With PBEsol, we obtain for Ca3Ir4Sn4 intermetallic (I-43m, No. 217) a volume of the unit cell (Z = 2) of 506.3 Å³ and a volume per atom of 23.02 Å³.
Calculations on scandium zinc gallium silicide (ScZnGaSi) (Pmmm, No. 47) with LDA yield a volume of the unit cell of 60.77 Å³ and a number of formula units Z of 1.
With r2SCAN, we obtain for Gd3Au7Sn3 intermetallic (P6_3/m, No. 176) a volume of the unit cell (26 atoms) of 561.1 Å³ and a volume per atom of 21.58 Å³.
With r2SCAN, we obtain for RhCoAl2 intermetallic (P4/mmm, No. 123) a volume of the unit cell (Z = 1) of 49.23 Å³.